Simulation summary

r2SCAN gives Ag3As6Ge5 (I-4, #82) a net magnetic moment per formula unit of 0.00 μB.
r2SCAN+rVV10 gives Cl9Cs3Sc2 (R3m, #160) a net magnetic moment per formula unit of 0.00 μB.
r2SCAN0 gives Zr15TiO32 (P1) a net magnetic moment per formula unit of 0.00 μB.
r2SCAN predicts that CoMoNi2 (Cmcm, #63) has a net magnetic moment per formula unit of 0.00 μB.
r2SCAN+rVV10 gives Cs2I6NiV (Fm-3m, #225) a net magnetic moment per formula unit of 4.99 μB.
r2SCAN+rVV10 gives CdMg2O3 (P-3m1, #164) a net magnetic moment per formula unit of 0.00 μB.
WC gives Ce2CoNNi (P4/mmm, #123) (remark: another spin order may be lower) a net magnetic moment per formula unit of 0.65 μB.
PBE predicts that Lu4Rh5Sr (P4/mmm, #123) has a net magnetic moment per formula unit of 0.00 μB.
r2SCAN gives B6MgNb2 (P6/mmm, #191) a net magnetic moment per formula unit of 0.00 μB.
r2SCAN gives GaLiMg2 (Fm-3m, #225) a net magnetic moment per formula unit of 0.00 μB.
r2SCAN+rVV10 predicts that AlCCr2 MAX phase (P63/mmc, #194) (remark: in its own antiferromagnetic order) has a net magnetic moment per formula unit of 0.00 μB.
PBEsol predicts that NaHoTi2O6 (Pmn21) (remark: 4f moments left out) has a net magnetic moment per formula unit of 0.00 μB.
BLYP gives Cs2IrCl2Br4 (I4/mmm) a net magnetic moment per formula unit of 0.92 μB.
HISS gives Mn2Zn5 (C2/c, #15) (remark: not the ground state) a net magnetic moment per formula unit of 8.36 μB.
PBEsol gives Pr2MgNiO6 (P21/c) (remark: 4f moments left out) a net magnetic moment per formula unit of 0.00 μB.
r2SCAN predicts that Al3FeRu4 (P4/mmm, #123) has a net magnetic moment per formula unit of 0.00 μB.